Computed values

Within HSEsol, Sr2MnMgO2Se2 (space group Cm) is found to have a calculated VBM–CBM gap of 3.1 eV.
Within DFT (PBEsol), Li2SnO3 (space group Cmmm) (+1.2% uniaxial strain along [100]) is found to have a calculated VBM–CBM gap of 2.3 eV.
Within r2SCAN meta-GGA, K<sub>17</sub>CuC<sub>18</sub>O<sub>18</sub>N<sub>18</sub> (space group #5) is found to have a calculated VBM–CBM gap of 3.8 eV.
Ba<sub>3</sub>GeS<sub>5</sub> (space group #62) (geometry optimized at the r²SCAN+rVV10 level) was studied in LC-ωPBE, where its calculated VBM–CBM gap equals 8.2 eV. When it is measured, the band gap is 3.0 eV (orthorhombic, single crystal).